Computed values

Crystal, Space group, Case, Method, Remark, Result
Ni₉FeHf₂, "P4/mmm, no. 123", -, r2SCAN, -, states at the Fermi level 0.31 per eV per atom
Au₂Mg₂Ba, "I4/mmm, no. 139", -, BLYP, -, density of states within about 0.4 eV of the Fermi level 0.497 states/eV per atom
AgMn2S4, P2/m, -, r2SCAN, -, resistivity times mean free path along worst axis 40.5 ×10⁻¹⁶ Ω m²; spin polarisation of current 100 %
Cs2Cd3ScF12, R-3m, -, r2SCAN, -, field gradient Vzz (Cs) -1.80 ×10²¹ V/m²; field gradient's asymmetry (Cs) 0.00; quadrupole coupling size (Cs) 0.150 MHz; highest NQR line (Cs) 0.032 MHz; field gradient Vzz (Cd) -3.43 ×10²¹ V/m²; field gradient's asymmetry (Cd) 0.41
NbTaLi₂O₆, "R3, no. 146", "Ta 4f core level, reference: tantalum, in space group 229", r2SCAN, -, binding energy from the valence band top 23.12 eV; binding energy shift 1.52 eV; initial state part of the shift -0.34 eV; screening part of the shift 1.86 eV
La₆As₃P₂S, "C2/m, no. 12", -, r2SCAN+rVV10, -, elastic constant (C46) -9.4 GPa
Ti₂CrAg₂S₆, "C2/m, no. 12", -, r2SCAN, -, field gradient Vzz (Ag) -14.5 ×10²¹ V/m²; field gradient's asymmetry (Ag) 0.38; field gradient Vzz (Cr) 1.72 ×10²¹ V/m²; field gradient's asymmetry (Cr) 0.15; quadrupole coupling size (Cr) 6.22 MHz; highest NQR line (Cr) 3.12 MHz
InAgAt₄, "I4̄, no. 82", -, r2SCAN+SOC, -, theoretical smallest direct gap 0.730 eV
Sn₆Ga₇, "R3̄m, no. 166", -, r2SCAN, elastically unstable, density 6.74 g/cm³
SnMnS₄, "P2/m, no. 10", -, r2SCAN+rVV10 and PBEsol+U, -, highest polar longitudinal frequency 361 cm-1
Ca3CuIn3Sn2, P-62m, -, r2SCAN, -, field gradient Vzz (Sn) -22.6 ×10²¹ V/m²; field gradient's asymmetry (Sn) 0.00
InZnZrSc, "Pmmm, no. 47", -, r2SCAN, -, bulk modulus 88 GPa
La2CuAu, Amm2, on the lattice of La2PtAu, HSE06, -, theoretical band gap 0.0 eV
HfAgZn, P-6m2, -, r2SCAN, -, resistivity times mean free path along worst axis 20.6 ×10⁻¹⁶ Ω m²
Rh₂LaB₂C, "I4/mmm, no. 139", -, r2SCAN, -, density 8.08 g/cm³; energy above competing phases -19 meV/atom; cohesive energy 6.47 eV/atom; states at Fermi level 0.33 per eV per atom
NpBi₂Rb₃Se₆, "C2/m, no. 12", -, r2SCAN+rVV10 shifted to the HSE06 gap, -, theoretical onset above band gap 0.48 eV; onset of direct absorption at 10 per μm 3.68 eV; direct absorption at 589 nm 0.00 per μm; efficiency of an ideal solar cell 0.5 μm thick by direct absorption 9.9 %
Al₁₂Mo₂NbTi, "I4/mmm, no. 139", "neutral V_Mo center, 32-atom supercell, elemental reference states", PET-MAD-S 1.6 (machine-learned potential), -, formation energy 1.6 eV
Y3Zn9Al2, Immm, -, r2SCAN, -, elastic constant (C44) 67.2 GPa; elastic constant (C55) 56.6 GPa; elastic constant (C66) 72.2 GPa
IrLiRb₂I₅Br, "Cm, no. 8", -, r2SCAN, -, mean electronic relative permittivity 3.733; long-wavelength refractive index (mean over directions) 1.932
Hf5Mn4Al, P4/mmm, -, r2SCAN, -, volume 17 Å³ per atom
I41/amd Mo2N(001) on I-42d SiO2(001), -, -, r2SCAN+rVV10 with HSE06 band edges, this method failed a lab check: a barrier's change between two metals on one substrate, electron barrier 3.01 eV; hole barrier 4.81 eV
CuNi₆Fe, "P4/mmm, no. 123", -, r2SCAN, -, shear modulus 95.7 GPa; Young's modulus 249 GPa; Poisson ratio 0.30; density 9.10 g/cm³; hydrostatic bulk modulus 209 GPa; universal anisotropy index 1.1
Fe5Si3 on Ge(001), -, -, r2SCAN with HSE06 band edges, -, electron barrier 0.574 eV; hole barrier 0.0790 eV
Cu₂GdCeO₂Se₂, "P4mm, no. 99", -, r2SCAN, -, "electrons per atom (filled shells, Ce 5d) 1.3; band centre from the valence band top (filled shells, Ce 5d) -5.26 eV; electrons per atom (filled shells, Ce 4f) 1.2; band centre from the valence band top (filled shells, Ce 4f) -0.59 eV; electrons per atom (filled shells, Gd 5d) 1.3; band centre from the valence band top (filled shells, Gd 5d) -5.28 eV"
IrInMg₂O₆, "R3, no. 146", -, r2SCAN and HSE06, -, strongest infrared line 497 cm-1; strongest infrared line's intensity 3065 km/mol; total infrared intensity 8698 km/mol; highest polar longitudinal frequency 720 cm-1
Ga₂AgCa₂, "C2/m, no. 12", -, r2SCAN, -, shear modulus 23.8 GPa; Young's modulus 61.5 GPa; Poisson ratio 0.29; density 4.59 g/cm³; hydrostatic bulk modulus 49.0 GPa; universal anisotropy index 0.27
SnInSe, "I4/mmm, no. 139", -, r2SCAN+rVV10, -, field gradient Vzz (In) -10.6 ×10²¹ V/m²; field gradient's asymmetry (In) 0.00; quadrupole coupling size (In) 198 MHz; highest NQR line (In) 33.1 MHz; field gradient Vzz (Se) 6.23 ×10²¹ V/m²; field gradient's asymmetry (Se) 0.00
Y₂ZnO₄, "Cmcm, no. 63", -, r2SCAN, -, lowest optical phonon at the zone centre (negative if imaginary) -99.53 cm⁻¹; mean electronic relative permittivity 4.319; long-wavelength refractive index (mean over directions) 2.078
RuAsSe(100) surface, "P2₁, no. 4", 11.2-Å-thick slab, HSE06, -, surface ionization energy 5.5 eV
InSiS3, P-31m, -, r2SCAN+rVV10, -, static dielectric constant 11
Sn₂Ti₆S, "P6̄2m, no. 189", -, r2SCAN, -, elastic constant (C11) 202 GPa; elastic constant (C12) 83.9 GPa; elastic constant (C13) 105 GPa; elastic constant (C33) 166 GPa; elastic constant (C44) 79.8 GPa
PbTi, "Cmcm, no. 63", -, r2SCAN, without LO-TO splitting, highest zone-center phonon 249 cm⁻¹